Simulation summary

RuZnCuO4 (Imma)
functional: r²SCAN+U
conventional cell volume (28 atoms): 306.6 Å³

SiO2 (C2/c)
functional: non-SCC DFTB (tight binding)
volume of the unit cell (Z = 8): 333.6 Å³